First-principles data

Compound, Symmetry, Functional, Result
Mg2RhAg, Fm-3m, r2SCAN, absorptive part of the interband relative permittivity at 0.5 eV 40; absorptive part of the interband relative permittivity at 0.75 eV 33; absorptive part of the interband relative permittivity at 1 eV 11; absorptive part of the interband relative permittivity at 1.25 eV 11; absorptive part of the interband relative permittivity at 1.5 eV 12; absorptive part of the interband relative permittivity at 2 eV 9.4
La4Ag3Au, Pmm2, r2SCAN, absorptive part of the interband relative permittivity at 0.5 eV 83; absorptive part of the interband relative permittivity at 0.75 eV 48; absorptive part of the interband relative permittivity at 1 eV 39; absorptive part of the interband relative permittivity at 1.25 eV 29; absorptive part of the interband relative permittivity at 1.5 eV 20; absorptive part of the interband relative permittivity at 2 eV 9.4
Hf2TiRh3, Immm, r2SCAN, absorptive part of the interband relative permittivity at 0.5 eV 51; absorptive part of the interband relative permittivity at 0.75 eV 42; absorptive part of the interband relative permittivity at 1 eV 33; absorptive part of the interband relative permittivity at 1.25 eV 24; absorptive part of the interband relative permittivity at 1.5 eV 24; absorptive part of the interband relative permittivity at 2 eV 22
Ti3Rh2IrGa3, P-62m, r2SCAN, absorptive part of the interband relative permittivity at 3 eV 20; absorptive part of the interband relative permittivity at 5 eV 12
Y2Ir3Al9, Cmcm, r2SCAN, absorptive part of the interband relative permittivity at 0.5 eV 30; absorptive part of the interband relative permittivity at 0.75 eV 22; absorptive part of the interband relative permittivity at 1 eV 14; absorptive part of the interband relative permittivity at 1.25 eV 7.2; absorptive part of the interband relative permittivity at 1.5 eV 9.0; absorptive part of the interband relative permittivity at 2 eV 15
Sr2AgAl7, P4mm, r2SCAN, absorptive part of the interband relative permittivity at 3 eV 20; absorptive part of the interband relative permittivity at 5 eV 4.0
La2Rh4AuAs3, P-4m2, r2SCAN, absorptive part of the interband relative permittivity at 3 eV 12; absorptive part of the interband relative permittivity at 5 eV 8.5
Pd2GaTe3, P-3m1, r²SCAN+rVV10, absorptive part of the interband relative permittivity at 3 eV 9.8; absorptive part of the interband relative permittivity at 5 eV 4.4
HfPdCuAl, P-6m2, r2SCAN, absorptive part of the interband relative permittivity at 0.5 eV 43; absorptive part of the interband relative permittivity at 0.75 eV 44; absorptive part of the interband relative permittivity at 1 eV 29; absorptive part of the interband relative permittivity at 1.25 eV 18; absorptive part of the interband relative permittivity at 1.5 eV 14; absorptive part of the interband relative permittivity at 2 eV 14
Pd6Si, Cmcm, r2SCAN, absorptive part of the interband relative permittivity at 3 eV 14; absorptive part of the interband relative permittivity at 5 eV 5.0
La2Ni4CuGa3, P-4m2, r2SCAN, absorptive part of the interband relative permittivity at 3 eV 10; absorptive part of the interband relative permittivity at 5 eV 5.7
Ti4C2Se, Cmcm, r2SCAN, absorptive part of the interband relative permittivity at 3 eV 11; absorptive part of the interband relative permittivity at 5 eV 9.6
ZrMnRuRh, F-43m, r2SCAN, absorptive part of the interband relative permittivity at 3 eV 20; absorptive part of the interband relative permittivity at 5 eV 12
Au2NbGa, P4/mmm, r2SCAN, absorptive part of the interband relative permittivity at 3 eV 13; absorptive part of the interband relative permittivity at 5 eV 9.1
V2MoB4, Immm, r2SCAN, absorptive part of the interband relative permittivity at 0.5 eV 81; absorptive part of the interband relative permittivity at 0.75 eV 54; absorptive part of the interband relative permittivity at 1 eV 36; absorptive part of the interband relative permittivity at 1.25 eV 31; absorptive part of the interband relative permittivity at 1.5 eV 27; absorptive part of the interband relative permittivity at 2 eV 19
Y4Rh3Ga16, P4/mmm, r2SCAN, absorptive part of the interband relative permittivity at 3 eV 18; absorptive part of the interband relative permittivity at 5 eV 9.2